| formula | space group | system | method | remark | result |
|---|---|---|---|---|---|
| Y2Fe3Co | R-3m | - | DFT-r2SCAN | - | Im ε_inter at ħω = 0.5 eV 41; Im ε_inter at ħω = 0.75 eV 38; Im ε_inter at ħω = 1 eV 42; Im ε_inter at ħω = 1.25 eV 43; Im ε_inter at ħω = 1.5 eV 33; Im ε_inter at ħω = 2 eV 21 |
| GdCuGa₃ | I4mm | - | DFT-r2SCAN | - | compression modulus 93 GPa |
| CsTlO₂ | P6₃/mmc | - | DFT-r2SCAN | - | net spin moment 0.00 μ_B/atom |
| SrPd₄In₆ | I4̄2m | - | PET-OMat-S (machine-learned potential) | without LO-TO splitting | highest phonon wavenumber at q = 0 (without LO–TO splitting) 194 cm⁻¹ |
| CoPd₂Se₂ | Ibam | - | DFT-r2SCAN | - | net spin moment 0.00 μ_B/atom |
| La6P2Te3Se | C2/m | - | r2SCAN+rVV10 | - | La 5d orbital occupancy per atom 2.1; La 4f orbital occupancy per atom 0.2; EF-referenced center of mass of the occupied La 4f partial DOS -2.32 eV; P 3p orbital occupancy per atom 3.7; EF-referenced center of mass of the occupied P 3p partial DOS -2.73 eV; Te 5s orbital occupancy per atom 1.6 |
| Rb2Sb2STeSe2 | P1 | - | r2SCAN+D3(BJ) | - | reciprocal of the direction-averaged inverse hole effective mass 2.618 mₑ |
| (101̄0)-oriented ScCo₃B₂ surface | P6/mmm | ISPIN = 1 | DFT-PBEsol | - | E_surf 2.66 J m⁻² |
| Zn₂SnSe₄ | I4̄ | vanadium dopant on a Sn site, site fraction 1/5 | r2SCAN+rVV10 | - | substitution energy -0.27 eV |
| a-Te-Ge (33 at.% Ge, balance Te) | - | - | r2SCAN+rVV10 | a learned potential made the glass | mass density (ρ) 5.430 g/cm^3; elastic modulus 22.795 GPa; mean number of nearest neighbours 2.720; avg. bond length 2.681 Å; ΔEf 0.056 eV atom⁻¹ |
| V₃ICl₇ | P3m1 | - | r2SCAN+U+rVV10 | - | volume per atom 25.0 Å³/atom |
| Sc₂ZrPd₄Ge₄ | Immm | - | DFT-r2SCAN | - | modulus of elasticity in shear 65.5 GPa; Young's modulus E 170 GPa; Poisson's ratio σ 0.30; calculated density 7.97 g/cm^3; bulk modulus 142 GPa; universal anisotropy index (5G_V/GR + KV/KR − 6) 0.09 |